formula, space group, system, expt., method, result
HfN, P63/mmc, spin-unpolarized, "HfN (Fm-3m): density 14 g/cm³; HfN (NaCl type, Fm-3m): cohesive energy 7.99 eV per atom", r2SCAN, density 13.75 g cm⁻³; energy of cohesion 7.49 eV per atom; DOS(EF) 0.099 per eV per atom
KCrP, P4/nmm, -, -, r2SCAN+rVV10, density 2.39 g cm⁻³; E_hull (compound itself excluded from the hull) -11 meV atom⁻¹; energy of cohesion 3.20 eV per atom; DOS(EF) 0.39 per eV per atom
monoclinic HfO2, -, -, "density 10.108 g/cm³ (monoclinic, baddeleyite type, 298 K, X-ray density), cohesive energy 7.6959 eV per atom (monoclinic, 0 K)", r2SCAN, density 10.10 g cm⁻³; energy of cohesion 7.82 eV per atom
NaSr2LaSe4, P2/m, -, -, HSE06, density 4.590 g cm⁻³; avg. NN distance rNN 3.037 Å; lattice parameter along the a axis 7.519 Å; lattice parameter b 4.401 Å; unit-cell parameter c 7.540 Å; angle β between the conventional lattice vectors a and c 108.8 deg
AgI4, P1, -, -, r2SCAN+rVV10, density 5.29 g cm⁻³; energy of cohesion 1.89 eV per atom
YCoSi2, Cmcm, -, -, r2SCAN, density 5.26 g cm⁻³; DOS(EF) 0.44 per eV per atom
BaCoIrO6, P312, -, -, r2SCAN+U, density 6.36 g cm⁻³
B22P3Se4, P-3m1, -, -, r2SCAN, density 3.33 g cm⁻³; E_hull (compound itself excluded from the hull) 48 meV atom⁻¹; energy of cohesion 5.65 eV per atom